With r2SCAN meta-GGA, we obtain for Ti2CuGa intermetallic in P4/mmm, no. 123 a reflectivity at 450 nm of 48 %, a reflectivity at 550 nm of 49 %, a reflectivity at 633 nm of 48 % and a reflectivity at 650 nm of 48 %.

With r2SCAN0, we obtain for Cu3CdTi4O12 in Im-3 a calculated smallest direct gap of 4.77 eV.

With r2SCAN+rVV10, we obtain for C15H14AuCl2NS2 in C2/c an occupation n_2p per N atom of 2.8, an occupied N 2p band center relative to the valence band maximum of -5.08 eV, an occupation n_1s per H atom of 0.7, an occupied H 1s band center relative to the valence band maximum of -5.04 eV, an occupation n_5d per Au atom of 9.1 and an occupied Au 5d band center relative to the valence band maximum of -4.00 eV.

With r2SCAN meta-GGA, we obtain for SmFeSi (samarium iron silicide) in P4/nmm, no. 129 a free-carrier plasma energy without interband screening of 1.96 eV, an energy of the lowest-lying plasmon of 15.71 eV, a solar absorptance αs (opaque) of 49 %, a visible light transmittance of a 10 nm film of 36 % and an average interband ε₂ between 800 and 2500 nm of 31.

Calculations on LiNO2·H2O in P21/c with r2SCAN+rVV10 yield an E_exf per unit area of 38.6 meV Å⁻², an E_exf of 54 meV atom⁻¹, an ionization potential of the 2D sheet of 5.80 eV and an electron affinity of the monolayer of 2.57 eV.

With dielectric-dependent PBE0, we obtain for amorphous Zr0.6Nd0.4O1.8 on GaN (remark: a learned potential made the glass; 4f levels left out) a calculated forbidden gap width of the dielectric of 5.574 eV.

Calculations on Pd8Au2Sn in C2/m with r2SCAN meta-GGA yield a density of states at the Fermi level with spin-orbit coupling of 0.62 per eV per atom.

Calculations on LiCuSe (lithium copper selenide) in Pnma, no. 62 with r2SCAN meta-GGA yield an E_f of -0.77 eV atom⁻¹.